Calculated properties

Compound & Functional & Interface energy [J m⁻²] \\
\hline
GaAs(100) with a Ru overlayer & DFT (r2SCAN) & 1.46 \\